DFT results

fcc platinum / GFN1-xTB (tight binding) / cell volume V 69.20 Å³ / number of atoms in the cell 4
boron monoselenide (BSe) (space group No. 194) / HSE06+D3 / unit cell volume 123.5 Å³ / number of formula units Z 4
ScCuAs2 (space group No. 129) / LDA / cell volume (Z = 2) 127.2 Å³
Be4Se3S (space group No. 215) / LAK / unit cell volume (8 atoms) 134.5 Å³
Hg2GaSCl2 (space group No. 12) / HSEsol / unit cell volume (24 atoms) 761.5 Å³ / volume per atom 31.73 Å³
normal spinel magnesium aluminum oxide / rigid-ion Morse (force field) / unit cell volume 525.9 Å³ / number of atoms in the cell 56 / volume per atom 9.391 Å³
CaLaAuGa (space group No. 216) / mBEEF / unit cell volume (Z = 4) 408.6 Å³
MgZrN2 (space group No. 141) / r2SCAN+rVV10 / unit cell volume (16 atoms) 181.9 Å³
half-Heusler LuNiSb (space group F-43m) / r2SCAN / cell volume 241.2 Å³ / number of atoms in the cell 12 / volume per atom 20.10 Å³
cubic perovskite AgZnF3 / PBE / unit-cell volume (5 atoms) 67.35 Å³
MgBeSbH (space group No. 156) / PET-OMAD-S (machine-learned potential) / conventional cell volume (4 atoms) 59.81 Å³
Fe5BPb2 (space group No. 140) / PET-OMat-S (machine-learned potential) / unit cell volume 477.1 Å³ / number of formula units Z 4
half-Heusler LiInSi / r2SCAN / unit cell volume 242.2 Å³ / number of formula units Z 4
thallium cadmium chloride (TlCdCl3) (space group No. 62) / r2SCAN / unit cell volume 533.8 Å³ / number of formula units Z 4
TiIr (space group No. 51) / MACE-MPA-0 (machine-learned potential) / volume of the conventional unit cell (4 atoms) 60.47 Å³ / volume per atom 15.12 Å³
Kr (space group Im-3m) / r2SCAN+rVV10 / cell volume V (2 atoms) 88.23 Å³
copper dialuminide (CuAl2) (space group No. 11) / rVV10 / unit cell volume (Z = 2) 88.36 Å³
BaW2O6(TeO3) (space group Pnma) / HSEsol / unit-cell volume (Z = 4) 750.9 Å³ / volume per atom 14.44 Å³
Co2NiIn (space group No. 123) / MACE-MPA-0 (machine-learned potential) (remark: doubtful: it relaxed to a cell whose proportions differ from the given one's by over 8%) / unit cell volume (Z = 1) 52.98 Å³
Sc4AsS4 (space group No. 87) / SevenNet-0 (machine-learned potential) / volume of the unit cell 368.8 Å³ / number of atoms in the cell 18
PdAuZnGa (space group No. 216) / r2SCAN / unit cell volume (16 atoms) 241.0 Å³
AuAg (space group P-6m2) / PET-OMat-S (machine-learned potential) / unit-cell volume 35.74 Å³ / number of formula units Z 1 / volume per atom 17.87 Å³
HfNb2N3 (space group No. 123) / PET-OMat-S (machine-learned potential) / unit cell volume 135.6 Å³ / number of atoms in the cell 12
HgPbSn2Te4 (space group No. 10) / BEEF-vdW / conventional cell volume 270.8 Å³ / number of formula units Z 1
Zn3BeS4 (space group No. 121) / HSE06+D3 / unit cell volume 283.2 Å³ / number of formula units Z 2
CaO3 (space group No. 41) / LDA / unit cell volume 180.8 Å³ / number of formula units Z 4 / volume per atom 11.30 Å³
GeHf2N4 (space group No. 6) / PBEsol / unit-cell volume (14 atoms) 208.7 Å³ / volume per atom 14.91 Å³
AlSc2InN4 (space group No. 10) / PET-MAD-S 1.6 (machine-learned potential) / cell volume V 87.12 Å³ / number of formula units Z 1 / volume per atom 10.89 Å³
CeGdZn2As2O2 (space group No. 99) / r2SCAN / unit cell volume 144.4 Å³ / number of atoms in the cell 8
Ba3W2O8 (space group R-3m) / SevenNet-l3i5 (machine-learned potential) / conventional cell volume (hexagonal axes, 39 atoms) 694.2 Å³ / volume per atom 17.80 Å³
Nb4InSnC2 (space group No. 187) / HSE06 / conventional cell volume (8 atoms) 125.1 Å³ / volume per atom 15.64 Å³
MgZn5S4Se2 (space group P3m1) / optPBE-vdW / unit-cell volume 264.2 Å³ / number of atoms in the cell 12